{"formula": "triclinic calcium arsenate fluoride", "sg": "P-1", "xc": "HSE06", "theoretical energy gap [eV]": 6.23}
{"formula": "K3(B12H12)I", "sg": "R-3m", "case": "electrons", "xc": "r2SCAN + spin-orbit coupling", "thermopower at 600 K for a doping level of 1e+18 cm⁻³ [uV/K]": -477, "thermopower at 600 K for a doping level of 1e+19 cm⁻³ [uV/K]": -282, "thermopower at 600 K for a doping level of 1e+20 cm⁻³ [uV/K]": -113}
{"formula": "Rb3LaSm2Te6", "sg": "C2/m", "xc": "r2SCAN+rVV10 shifted to the HSE06 gap", "remark": "4f levels left out", "theoretical absorption threshold measured from the band-gap energy [eV]": 0.69, "lowest photon energy with direct absorption coefficient α_dir ≥ 10 μm⁻¹ [eV]": 2.84, "direct absorption coefficient at 589 nm [per μm]": 0.00, "ideal solar cell efficiency for a 0.5 μm thick absorber with direct absorption only [%]": 6.2}
{"formula": "monoclinic Sc4AsP2S", "sg": "P2/m", "xc": "r2SCAN", "Sc–P nearest-neighbor distance [angstrom]": 2.64, "Sc–S nearest-neighbor distance [angstrom]": 2.69, "Sc–As nearest-neighbor distance [angstrom]": 2.70}
{"formula": "hexagonal YZr11", "sg": "P6/mmm", "xc": "r2SCAN", "shortest Zr–Zr bond length [angstrom]": 2.95, "shortest Y–Y bond length [angstrom]": 3.19}
{"formula": "tetragonal Mn2FeF6", "sg": "P4_2/mnm", "xc": "r2SCAN+U", "incompressibility [GPa]": 99}
{"formula": "orthorhombic V2Pd6Cu", "sg": "Fmmm", "xc": "r2SCAN", "V 3d contribution to N(EF) in states per eV per V atom": 1.30, "Pd 4d contribution to N(EF) in states per eV per Pd atom": 0.31, "Cu 3d contribution to N(EF) in states per eV per Cu atom": 0.17}
{"formula": "LaMg3(111) [Fm-3m]/MgV2O6(001) [C2/m] junction", "xc": "r2SCAN+rVV10", "remark": "this method failed a lab check: work of separation", "interface separation energy [J/m^2]": 3.82}
{"formula": "hexagonal SrNi2Ge", "sg": "P6_3/mmc", "xc": "PBEsol", "average volume per atom [Å3/atom]": 18.6}
{"formula": "Cs2VF4", "sg": "I4/mmm", "case": "at 300 K", "xc": "r2SCAN+U", "median phonon MFP for thermal transport [nm]": 27, "median speed of heat-carrying phonons [km s⁻¹]": 2.0, "median phonon lifetime (heat-carrying modes) [ps]": 12}
{"formula": "Ti2Se3", "sg": "P21/m", "xc": "r2SCAN", "net spin moment [μB/atom]": 0.00}
{"formula": "triclinic Cd(CH4N2S)2(SCN)2·2H2O", "sg": "P-1", "xc": "r2SCAN+rVV10", "splitting of the top two valence bands [eV]": 0.23}
{"formula": "tetragonal BaLa2Fe2O7", "sg": "I4/mmm", "xc": "r2SCAN+U", "net spin moment [μB/atom]": 0.00}
{"formula": "monoclinic CsLiHgF4", "sg": "P2_1/m", "xc": "r2SCAN", "average QTAIM charge of Cs [e]": 0.92, "average QTAIM charge of Li [e]": 0.90, "average QTAIM charge of Hg [e]": 1.30, "average QTAIM charge of F [e]": -0.78}
{"formula": "rhombohedral In3AsS6", "sg": "R-3m", "xc": "r2SCAN+rVV10", "net spin moment [μB/atom]": 0.00}
{"formula": "ZnInGaS4", "sg": "I-4", "xc": "r2SCAN", "average volume per atom [Å3/atom]": 22.8}
{"formula": "monoclinic IGZO", "sg": "P2/m", "case": "complex formed by a zinc vacancy and a substitutional tin impurity at the indium site, ordered alloy structure", "xc": "HSE06", "remark": "Sn_In–v_Zn can rearrange into a lower defect", "total magnetization for charge state q = -1 [μ_B]": 0}
{"formula": "orthorhombic CrGe2O6", "sg": "Fdd2", "xc": "r2SCAN+U", "formation energy per atom [eV per atom]": -1.95}
{"formula": "CdSe0.125Te0.875/Hg0.375Mg0.625Te on MgTe(110)", "xc": "HSE06 + spin-orbit coupling", "band offset CBM(Hg0.375Mg0.625Te) − CBM(CdSe0.125Te0.875) [eV]": 0.134, "band offset VBM(CdSe0.125Te0.875) − VBM(Hg0.375Mg0.625Te) [eV]": 0.145, "theoretical Eg(CdSe0.125Te0.875) [eV]": 1.17, "theoretical Eg(Hg0.375Mg0.625Te) [eV]": 1.45}
{"formula": "Ni5Ru", "sg": "Cmmm", "xc": "r2SCAN", "small-sphere absorption in water over the 400–700 nm range [μm²/μm³]": 11, "small-sphere absorption in water over the 700–1350 nm range [μm²/μm³]": 2.8}
{"formula": "monoclinic lanthanum yttrium oxide", "sg": "C2", "xc": "r2SCAN", "remark": "signs depend on the cell's orientation", "Pockels tensor component r32 [pm/V]": -0.49, "Pockels tensor component r22 [pm/V]": -0.36, "Pockels tensor component r61 [pm/V]": 0.31, "Pockels tensor component r12 [pm/V]": 0.25, "Pockels tensor component r43 [pm/V]": -0.15, "Pockels tensor component r41 [pm/V]": 0.12}
{"formula": "rhombohedral Ba2AgP", "sg": "R3m", "xc": "r2SCAN+rVV10", "formation energy per atom [eV per atom]": -0.75}
{"formula": "tetragonal Sc2O", "sg": "I4_1/amd", "xc": "r2SCAN, with independent particles", "imaginary refractive index k of the film at 365 nm": 1.86, "real part of the film's complex refractive index at 365 nm": 1.83}
{"formula": "monoclinic Au2AsP2", "sg": "C2/m", "case": "(0 0 1) slab", "xc": "r2SCAN", "E_surf [J/m^2]": 0.83}